1. LaSrAsSe in R3m: r2SCAN+rVV10 C_V,m at 50 K 41.6 J/(mol K), C_V,m at 100 K 76.8 J/(mol K), C_V,m at 200 K 93.2 J/(mol K), C_V,m at 298 K 96.8 J/(mol K), C_V,m at 600 K 99.2 J/(mol K), C_V,m at 1000 K 99.6 J/(mol K)
2. MnSc2C3 in Pbam: r²SCAN convex hull distance ΔE_hull 24 meV atom⁻¹, E_coh 6.16 eV/atom, density of states at the Fermi level 0.27 per eV per atom, bare linear specific-heat coefficient γ_b 3.90 mJ/(mol K²), mass per unit volume 4.47 g/cm^3
3. Sn2Pd4ScY in R-3m: r²SCAN convex hull distance ΔE_hull 14 meV atom⁻¹, E_coh 4.77 eV/atom, density of states at the Fermi level 0.46 per eV per atom, bare linear specific-heat coefficient γ_b 8.80 mJ/(mol K²), mass per unit volume 8.95 g/cm^3, DFT+SOC formation energy -0.881 eV/atom
4. Hf2GaSb3 in P-4m2: a learned potential, quasi-harmonic to first order, at constant pressure, on a structure that the potential relaxed and DFT didn't C_p at 300 K (MLIP) 147.0 J/(mol K)
5. ZrCs2Se3 in Cmcm: r2SCAN+rVV10 C_V,m at 50 K 83.4 J/(mol K), C_V,m at 100 K 118.2 J/(mol K), C_V,m at 200 K 139.2 J/(mol K), C_V,m at 298 K 144.6 J/(mol K), C_V,m at 600 K 148.2 J/(mol K), C_V,m at 1000 K 149.4 J/(mol K)
6. Ni4CoY2Si3 in P-4m2, at 6 GPa: PBEsol+DMFT Sommerfeld coefficient 37.98 mJ/(mol K²)
7. FeCr5V6 in Immm: r²SCAN convex hull distance ΔE_hull 12 meV atom⁻¹, E_coh 4.20 eV/atom, density of states at the Fermi level 0.74 per eV per atom, bare linear specific-heat coefficient γ_b 21.0 mJ/(mol K²), mass per unit volume 6.80 g/cm^3
8. AgLaSb in P6_3/mmc: r2SCAN+rVV10 convex hull distance ΔE_hull 90 meV atom⁻¹, E_coh 4.32 eV/atom, density of states at the Fermi level 0.08 per eV per atom, bare linear specific-heat coefficient γ_b 0.57 mJ/(mol K²), mass per unit volume 7.58 g/cm^3, DFT+SOC formation energy -0.926 eV/atom